Computed values

Ce₆CoBr₁₀ (P1̄) | r²SCAN+rVV10 | unit cell volume: 565.6 Å³ | number of formula units Z: 1
Ag₂InGaS₄ (Ama2) | PBE | unit cell volume: 765.3 Å³ | number of formula units Z: 4
Li4CuNCl2 (Immm) | PET-MAD-S 1.6+D3(BJ) (machine-learned potential) | unit cell volume (Z = 2): 244.3 Å³
Ti₄TaSi₅ (P4/mmm) | PET-OMat-S (machine-learned potential) | unit cell volume (10 atoms): 147.9 Å³ | volume per atom: 14.79 Å³